BaAuAl2 (Cmcm, no. 63) | r²SCAN | transition temperature Tc calculated with μ* set to 0.10 0.61 K | transition temperature Tc calculated with μ* set to 0.16 0.00 K